BaSnO3/BaZrO3 on SrHfO3(001)
functional: a dielectric-dependent hybrid+SOC
remark: this method failed a lab check: barrier for electrons
conduction band offset E$_{c}$(BaZrO$_{3}$) − E$_{c}$(BaSnO$_{3}$): 2.168 eV

monoclinic MnCoMgO$_{4}$ (No. 10)
functional: r²SCAN+U
formation energy relative to the convex hull: 30 meV per atom
theoretical density: 4.58 g/cm³

lutetium phosphate (100)/silicon(111) junction
functional: r²SCAN+rVV10
d$_{min}$ (film–substrate): 1.89 Å

Ca3B2N4 (Cmce)
functional: DFT-r2SCAN
average electron effective mass: 0.48 m0

monoclinic C$_{3}$H$_{5}$N$_{4}$NaO$_{6}$ (No. 14)
functional: r²SCAN+rVV10
average Bader volume of Na: 8.2 Å3
average Bader volume of C: 9.6 Å3
average Bader volume of O: 15.0 Å3
average Bader volume of N: 9.4 Å3
average Bader volume of H: 3.9 Å3

Pt2InSn (P-6m2)
functional: DFT-r2SCAN
400–700 nm absorption cross section per volume of a sphere in water in the small-particle limit: 18 μm²/μm³
700–1350 nm absorption cross section per volume of a sphere in water in the small-particle limit: 7.2 μm²/μm³

rhombohedral Ga$_{2}$Mg$_{6}$O$_{9}$ (No. 166)
functional: DFT-r2SCAN
total magnetic moment per atom: 0.00 μ_B/atom

monoclinic Ga$_{2}$Zn$_{2}$Cu$_{2}$Sc (No. 12)
functional: DFT-r2SCAN
C$_{46}$: 6.6 GPa